First-principles data

NaGaO2 in P63/mmc
functional: MACE-MPA-0 (machine-learned potential)
volume of the conventional unit cell (Z = 2): 101.8 Å³

Mg3GeI8 in R-3m
functional: r2SCAN+rVV10
cell volume (hexagonal axes, 36 atoms): 1252 Å³

W2B3 in P63/mmc
functional: r²SCAN
cell volume V: 102.9 Å³
number of formula units Z: 2
volume per atom: 10.29 Å³

BiGaN2 in P4/mmm
functional: GGA-PBEsol
cell volume V (Z = 1): 54.26 Å³